Rb2HfTe3O12 (space group R-3m, rhombohedral), temperature: 300
functional: DFT (r2SCAN)
lattice thermal conductivity in its best direction at 300 K by the Boltzmann equation in r2SCAN: 2.64 W/(m K)
mean lattice thermal conductivity with one isotope of each element at 300 K by the Boltzmann equation in r2SCAN: 2.40 W/(m K)
share of the heat-carrying phonons' scattering that is by four-phonon collisions at 300 K by the Boltzmann equation in r2SCAN: 23.6 %
free path beyond which half of the heat is carried at 300 K by the Boltzmann equation in r2SCAN: 5.2 nm
lattice thermal conductivity along a at 300 K by the Boltzmann equation in r2SCAN: 2.64 W/(m K)
lattice thermal conductivity along b at 300 K by the Boltzmann equation in r2SCAN: 2.64 W/(m K)

ZnGeN2 (space group I-42d), temperature: 300
functional: r2SCAN+rVV10
lattice thermal conductivity in its best direction at 300 K by the Boltzmann equation in r2SCAN: 73.48 W/(m K)
mean lattice thermal conductivity with one isotope of each element at 300 K by the Boltzmann equation in r2SCAN: 74.79 W/(m K)
share of the heat-carrying phonons' scattering that is by four-phonon collisions at 300 K by the Boltzmann equation in r2SCAN: 4.0 %
free path beyond which half of the heat is carried at 300 K by the Boltzmann equation in r2SCAN: 328.2 nm
lattice thermal conductivity along a at 300 K by the Boltzmann equation in r2SCAN: 65.37 W/(m K)
lattice thermal conductivity along b at 300 K by the Boltzmann equation in r2SCAN: 65.37 W/(m K)